Computed values

F3NiRb in No. 194 by r2SCAN+U → theoretical band gap 5.2 eV